First-principles data

orthorhombic C2CoY (Amm2), neutral vacancy on the yttrium sublattice (VY), Y-rich
functional: r2SCAN
formation energy of the unrelaxed defect: 5.23 eV
Δμ_tot: 0.0 Bohr magnetons

tetragonal Ga4Sb2SnTe (I-42m), neutral vacancy on the tin sublattice (VSn), Sn-rich
functional: r²SCAN+rVV10
remark: ends as Ga on Sn's site beside a vacancy of Ga
formation energy of the unrelaxed defect: 3.65 eV
Δμ_tot: 0.0 Bohr magnetons

orthorhombic BaO5Ti2 (Pnma), neutral vacancy on the titanium sublattice (VTi), 4c site (0.27, 0.25, 0.9), under Ti-rich conditions
functional: r2SCAN
formation energy of the unrelaxed defect: 17.13 eV
Δμ_tot: 2 Bohr magnetons

rhombohedral AlCFe3 (R-3m), neutral vacancy on the carbon sublattice (VC), C-rich
functional: r2SCAN
formation energy of the unrelaxed defect: 1.12 eV
Δμ_tot: 0.0 Bohr magnetons

ScAlO3 perovskite (Pnma), neutral Sc vacancy, Sc-rich
functional: r2SCAN
formation energy of the unrelaxed defect: 14.95 eV
Δμ_tot: 3 Bohr magnetons